Simulation summary

At the r²SCAN level, Bi2O2Te (bismuth oxytelluride) (space group I4/mmm) shows a unit-cell volume (10 atoms) of 203.0 Å³.
According to r2SCAN+D4, Bi2S3Sb2 (space group R-3m) has a volume of the conventional unit cell (hexagonal axes) of 588.2 Å³, a number of atoms in the cell of 21 and a volume per atom of 28.01 Å³.
According to r²SCAN, CaCu4P2 (space group R-3m) has a cell volume (hexagonal axes, Z = 3) of 309.0 Å³.
According to CHGNet 0.3.0 (machine-learned potential), CInTi2 MAX phase has a unit cell volume of 122.7 Å³ and a number of formula units Z of 2.
At the GGA-PBE level, Cd2CrO4 (space group I4/mmm) shows a cell volume of 166.6 Å³, a number of formula units Z of 2 and a volume per atom of 11.90 Å³.
According to SG4, AlGa5N2P4 (space group P3m1) has a volume of the unit cell of 204.0 Å³ and a number of atoms in the cell of 12.
According to PET-MAD-S 1.6+D3(BJ) (machine-learned potential), InO3Sc (space group R32) has a conventional cell volume (hexagonal axes, 30 atoms) of 363.9 Å³.
According to r²SCAN, NaRaP (space group P-62m) has a volume of the unit cell (9 atoms) of 274.3 Å³.
According to MACE-MPA-0 (machine-learned potential), In4PN2Sb (space group P-4m2) has a volume of the conventional unit cell of 178.8 Å³, a number of formula units Z of 1 and a volume per atom of 22.34 Å³.
At the rSCAN level, alpha-quartz SiO2 (space group P3221) shows a volume of the conventional unit cell (Z = 3) of 113.3 Å³ and a volume per atom of 12.59 Å³.
At the WC level, AlGaP2 (space group P3m1) shows a unit cell volume of 81.73 Å³ and a number of formula units Z of 1.
At the HSE level, AlGaSb2 (space group P3m1) shows a volume of the unit cell of 349.6 Å³ and a number of atoms in the cell of 12.
According to SevenNet-0 (machine-learned potential), tausonite (STO) has a unit-cell volume (Z = 1) of 61.35 Å³.
According to PET-OMat-S (machine-learned potential), Y4IrAg3 (space group P4/mmm) has a cell volume V of 184.6 Å³ and a number of atoms in the cell of 8.
According to WC, Co2Cu (space group I4/mmm) has a cell volume V of 65.19 Å³ and a number of formula units Z of 2.
According to DFT-LDA, In4P4SeZn (space group R3m) has a unit cell volume (hexagonal axes, 30 atoms) of 731.6 Å³.